| formula | symmetry | case | theory | result |
|---|---|---|---|---|
| Cr4NiGaS8 | I-4m2 | neutral sulfur-site vacancy (next to 3 Cr and 1 Ga), supercell of 28 atoms | DFT (PBEsol) | N(E) within ~0.4 eV of EF 0.420 states/eV per atom; spin polarization ratio near the Fermi energy 56.35 %; cell spin magnetic moment 21.52 Bohr magnetons; highest spin moment of any atom 2.669 Bohr magnetons |
| Pt2Sn3 | P63/mmc | Ag substituting for Sn (10-fold site), 16.7% Ag | DFT (PBEsol) | N(E) within ~0.4 eV of EF 0.346 states/eV per atom |
| Ti3MoIr2 | P-3m1 | - | r2SCAN meta-GGA | N(E) within ~0.4 eV of EF 0.277 states/eV per atom |
| Sc2Co6B | Fm-3m | neutral Co-on-B antisite, 36-atom cell | DFT (PBEsol) | N(E) within ~0.4 eV of EF 1.043 states/eV per atom; spin polarization ratio near the Fermi energy -46.45 %; cell spin magnetic moment 21.22 Bohr magnetons; highest spin moment of any atom 1.761 Bohr magnetons |